HSE06+SOC run on Ba2Sr2P2O (I4/mmm), p-type transport finished: Seebeck coefficient (1e+18 cm⁻³ doping, 900 K) = 646 uV/K, Seebeck coefficient (1e+19 cm⁻³ doping, 900 K) = 453 uV/K, Seebeck coefficient (1e+20 cm⁻³ doping, 900 K) = 269 uV/K, Seebeck coefficient (1e+21 cm⁻³ doping, 900 K) = 140 uV/K
r2SCAN+SOC run on LaAg2BiS4 (P2/m), electrons (remark: The undoped crystal's own electrons and holes change the coefficient by 10 μV/K or more up to 10¹⁹ per cm³ at 900 K, and the second set's often at heavier doping and lower temperature too. Those values hang on the gap, and on giving electrons and holes the same relaxation time. r2SCAN usually makes a gap too narrow. HSE06 gives these bands a gap of 1.05 eV) finished: Seebeck coefficient (1e+18 cm⁻³ doping, 900 K) = -171 uV/K, Seebeck coefficient (1e+19 cm⁻³ doping, 900 K) = -404 uV/K, Seebeck coefficient (1e+20 cm⁻³ doping, 900 K) = -234 uV/K, Seebeck coefficient (1e+21 cm⁻³ doping, 900 K) = -80 uV/K
r2SCAN+SOC run on Sb2Se2S (R-3m), p-type transport (remark: The undoped crystal's own electrons and holes change the coefficient by 10 μV/K or more up to 10¹⁸ per cm³ at 300 K, up to 10¹⁹ at 600 K and up to 10²⁰ at 900 K, and the second set's often at heavier doping and lower temperature too. Those values hang on the gap, and on giving electrons and holes the same relaxation time. r2SCAN usually makes a gap too narrow. HSE06 gives these bands a gap of 0.18 eV) finished: Seebeck coefficient (1e+18 cm⁻³ doping, 900 K) = 35 uV/K, Seebeck coefficient (1e+19 cm⁻³ doping, 900 K) = 141 uV/K, Seebeck coefficient (1e+20 cm⁻³ doping, 900 K) = 244 uV/K, Seebeck coefficient (1e+21 cm⁻³ doping, 900 K) = 116 uV/K
r2SCAN+SOC run on Ag2ZrTeO6 (R-3), CB electrons finished: Seebeck coefficient (1e+18 cm⁻³ doping, 900 K) = -624 uV/K, Seebeck coefficient (1e+19 cm⁻³ doping, 900 K) = -429 uV/K, Seebeck coefficient (1e+20 cm⁻³ doping, 900 K) = -251 uV/K, Seebeck coefficient (1e+21 cm⁻³ doping, 900 K) = -107 uV/K
r2SCAN+SOC run on MgHg2Te3 (Cc), p-type transport (remark: The undoped crystal's own electrons and holes change the coefficient by 10 μV/K or more up to 10¹⁸ per cm³ at 600 K and up to 10¹⁹ at 900 K, and the second set's often at heavier doping and lower temperature too. Those values, of which some even have their sign reversed, hang on the gap, and on giving electrons and holes the same relaxation time. r2SCAN usually makes a gap too narrow. HSE06 gives these bands a gap of 0.77 eV) finished: Seebeck coefficient (1e+18 cm⁻³ doping, 900 K) = -67 uV/K, Seebeck coefficient (1e+19 cm⁻³ doping, 900 K) = 377 uV/K, Seebeck coefficient (1e+20 cm⁻³ doping, 900 K) = 235 uV/K, Seebeck coefficient (1e+21 cm⁻³ doping, 900 K) = 84 uV/K
HSE06+SOC run on MgB12C2 (C2/c), holes finished: Seebeck coefficient (1e+18 cm⁻³ doping, 900 K) = 737 uV/K, Seebeck coefficient (1e+19 cm⁻³ doping, 900 K) = 539 uV/K, Seebeck coefficient (1e+20 cm⁻³ doping, 900 K) = 342 uV/K, Seebeck coefficient (1e+21 cm⁻³ doping, 900 K) = 161 uV/K
r2SCAN+SOC run on Sr2AuSb (Fm-3m), electrons (remark: The undoped crystal's own electrons and holes change the coefficient by 10 μV/K or more up to 10¹⁸ per cm³ at 600 K and up to 10¹⁹ at 900 K, and the second set's often at heavier doping and lower temperature too. Those values hang on the gap, and on giving electrons and holes the same relaxation time. r2SCAN usually makes a gap too narrow. HSE06 gives these bands a gap of 0.70 eV) finished: Seebeck coefficient (1e+18 cm⁻³ doping, 900 K) = -59 uV/K, Seebeck coefficient (1e+19 cm⁻³ doping, 900 K) = -448 uV/K, Seebeck coefficient (1e+20 cm⁻³ doping, 900 K) = -336 uV/K, Seebeck coefficient (1e+21 cm⁻³ doping, 900 K) = -160 uV/K
r2SCAN+SOC run on Pb3O4 (Pbam), p-type transport finished: Seebeck coefficient (1e+18 cm⁻³ doping, 900 K) = 585 uV/K, Seebeck coefficient (1e+19 cm⁻³ doping, 900 K) = 390 uV/K, Seebeck coefficient (1e+20 cm⁻³ doping, 900 K) = 208 uV/K, Seebeck coefficient (1e+21 cm⁻³ doping, 900 K) = 101 uV/K
HSE06+SOC run on hexagonal-diamond Ge (P63/mmc), electrons finished: Seebeck coefficient (1e+18 cm⁻³ doping, 900 K) = -234 uV/K, Seebeck coefficient (1e+19 cm⁻³ doping, 900 K) = -306 uV/K, Seebeck coefficient (1e+20 cm⁻³ doping, 900 K) = -214 uV/K, Seebeck coefficient (1e+21 cm⁻³ doping, 900 K) = -113 uV/K
HSE06+SOC run on InSbSe4 (P2/m), p-type transport finished: Seebeck coefficient (1e+18 cm⁻³ doping, 900 K) = -34 uV/K, Seebeck coefficient (1e+19 cm⁻³ doping, 900 K) = -19 uV/K, Seebeck coefficient (1e+20 cm⁻³ doping, 900 K) = 112 uV/K, Seebeck coefficient (1e+21 cm⁻³ doping, 900 K) = 143 uV/K
HSE06+SOC run on ZnAl10O16 (R3m), CB electrons finished: Seebeck coefficient (1e+18 cm⁻³ doping, 900 K) = -518 uV/K, Seebeck coefficient (1e+19 cm⁻³ doping, 900 K) = -322 uV/K, Seebeck coefficient (1e+20 cm⁻³ doping, 900 K) = -143 uV/K
HSE06+SOC run on CaGa2S4 (Cccm), p-type transport finished: Seebeck coefficient (1e+18 cm⁻³ doping, 900 K) = 731 uV/K, Seebeck coefficient (1e+19 cm⁻³ doping, 900 K) = 533 uV/K, Seebeck coefficient (1e+20 cm⁻³ doping, 900 K) = 336 uV/K, Seebeck coefficient (1e+21 cm⁻³ doping, 900 K) = 149 uV/K
r2SCAN+SOC run on Lu3BC3 (Cmcm), p-type transport (remark: The undoped crystal's own electrons and holes change the coefficient by 10 μV/K or more up to 10²¹ per cm³ at 300 K, up to 10²¹ at 600 K and up to 10²¹ at 900 K, and the second set's often at heavier doping and lower temperature too. Those values, of which some even have their sign reversed, hang on the overlap, and on giving electrons and holes the same relaxation time. r2SCAN can close a real gap) finished: Seebeck coefficient (1e+21 cm⁻³ doping, 900 K) = 7 uV/K
r2SCAN+SOC run on BaZnCl4 (Pbcn), p-type transport finished: Seebeck coefficient (1e+18 cm⁻³ doping, 900 K) = 806 uV/K, Seebeck coefficient (1e+19 cm⁻³ doping, 900 K) = 607 uV/K, Seebeck coefficient (1e+20 cm⁻³ doping, 900 K) = 410 uV/K, Seebeck coefficient (1e+21 cm⁻³ doping, 900 K) = 221 uV/K
r2SCAN+SOC run on tetragonal SrZrO3, CB electrons finished: Seebeck coefficient (1e+18 cm⁻³ doping, 900 K) = -709 uV/K, Seebeck coefficient (1e+19 cm⁻³ doping, 900 K) = -511 uV/K, Seebeck coefficient (1e+20 cm⁻³ doping, 900 K) = -316 uV/K, Seebeck coefficient (1e+21 cm⁻³ doping, 900 K) = -142 uV/K
r2SCAN+SOC run on AgCuHgSiS4 (I-4), holes (remark: The undoped crystal's own electrons and holes change the coefficient by 10 μV/K or more up to 10¹⁸ per cm³ at 600 K and up to 10¹⁹ at 900 K, and the second set's often at heavier doping and lower temperature too. Those values, of which some even have their sign reversed, hang on the gap, and on giving electrons and holes the same relaxation time. r2SCAN usually makes a gap too narrow. HSE06 gives these bands a gap of 1.45 eV) finished: Seebeck coefficient (1e+18 cm⁻³ doping, 900 K) = -226 uV/K, Seebeck coefficient (1e+19 cm⁻³ doping, 900 K) = 270 uV/K, Seebeck coefficient (1e+20 cm⁻³ doping, 900 K) = 414 uV/K, Seebeck coefficient (1e+21 cm⁻³ doping, 900 K) = 224 uV/K
HSE06 run on half-Heusler ErNiSb (F-43m), electrons finished: Seebeck coefficient (1e+18 cm⁻³ doping, 900 K) = 40 uV/K, Seebeck coefficient (1e+19 cm⁻³ doping, 900 K) = -97 uV/K, Seebeck coefficient (1e+20 cm⁻³ doping, 900 K) = -290 uV/K, Seebeck coefficient (1e+21 cm⁻³ doping, 900 K) = -124 uV/K
r2SCAN+SOC run on CaVSbO6 (P-31c), p-type transport (remark: The holes are so heavy that they may hop rather than move in bands, which the calculation assumes) finished: Seebeck coefficient (1e+18 cm⁻³ doping, 900 K) = 883 uV/K, Seebeck coefficient (1e+19 cm⁻³ doping, 900 K) = 685 uV/K, Seebeck coefficient (1e+20 cm⁻³ doping, 900 K) = 487 uV/K, Seebeck coefficient (1e+21 cm⁻³ doping, 900 K) = 288 uV/K
r2SCAN+SOC run on AgAlGeO4 (I-4), holes finished: Seebeck coefficient (1e+18 cm⁻³ doping, 900 K) = 845 uV/K, Seebeck coefficient (1e+19 cm⁻³ doping, 900 K) = 647 uV/K, Seebeck coefficient (1e+20 cm⁻³ doping, 900 K) = 448 uV/K, Seebeck coefficient (1e+21 cm⁻³ doping, 900 K) = 247 uV/K
HSE06+SOC run on orthorhombic NaTaO3 (Pnma), holes finished: Seebeck coefficient (1e+18 cm⁻³ doping, 900 K) = 907 uV/K, Seebeck coefficient (1e+19 cm⁻³ doping, 900 K) = 708 uV/K, Seebeck coefficient (1e+20 cm⁻³ doping, 900 K) = 510 uV/K, Seebeck coefficient (1e+21 cm⁻³ doping, 900 K) = 311 uV/K
r2SCAN+SOC run on montroydite (HgO) (Pnma), electrons finished: Seebeck coefficient (1e+18 cm⁻³ doping, 900 K) = -702 uV/K, Seebeck coefficient (1e+19 cm⁻³ doping, 900 K) = -506 uV/K, Seebeck coefficient (1e+20 cm⁻³ doping, 900 K) = -308 uV/K, Seebeck coefficient (1e+21 cm⁻³ doping, 900 K) = -110 uV/K
r2SCAN+SOC run on palmierite (K2Pb(SO4)2), CB electrons finished: Seebeck coefficient (1e+18 cm⁻³ doping, 900 K) = -794 uV/K, Seebeck coefficient (1e+19 cm⁻³ doping, 900 K) = -596 uV/K, Seebeck coefficient (1e+20 cm⁻³ doping, 900 K) = -397 uV/K, Seebeck coefficient (1e+21 cm⁻³ doping, 900 K) = -194 uV/K
HSE06+SOC run on Rb3Au7 (Cmmm), holes finished: Seebeck coefficient (1e+18 cm⁻³ doping, 900 K) = -2 uV/K, Seebeck coefficient (1e+19 cm⁻³ doping, 900 K) = -2 uV/K, Seebeck coefficient (1e+20 cm⁻³ doping, 900 K) = -2 uV/K, Seebeck coefficient (1e+21 cm⁻³ doping, 900 K) = 2 uV/K
r2SCAN+SOC run on ordered GeTe0.5Se0.5 (Pmc21), CB electrons (remark: The undoped crystal's own electrons and holes change the coefficient by 10 μV/K or more up to 10¹⁹ per cm³ at 600 K and up to 10²⁰ at 900 K, and the second set's often at heavier doping and lower temperature too. Those values, of which some even have their sign reversed, hang on the gap, and on giving electrons and holes the same relaxation time. r2SCAN usually makes a gap too narrow. HSE06 gives these bands a gap of 0.36 eV) finished: Seebeck coefficient (1e+18 cm⁻³ doping, 900 K) = 50 uV/K, Seebeck coefficient (1e+20 cm⁻³ doping, 900 K) = -201 uV/K, Seebeck coefficient (1e+21 cm⁻³ doping, 900 K) = -103 uV/K